First-principles data

| Formula | Space group | System | Theory | Energy relative to the unstrained cell [meV/atom] | Mean in-plane stress, positive in tension [GPa] |
|---|---|---|---|---|---|
| MgZn$_4$Se$_3$Te$_2$ | R3m | (0001) plane strained biaxially by -2% | r2SCAN+rVV10 | 7.202 | -2.330 |
| MgZn$_2$O$_3$ | P3m1 | (0001) plane strained biaxially by +1.5% | rigid-ion Morse (force field) | 3.939 | 3.513 |
| Rb$_2$AsOF$_5$ | I4mm | (110) plane strained biaxially by -1% | SevenNet-l3i5 (machine-learned potential) | 0.279 | -0.237 |
| GaAlBP$_3$ | P3m1 | (0001) plane strained biaxially by -0.75% | rSCAN | 1.410 | -1.649 |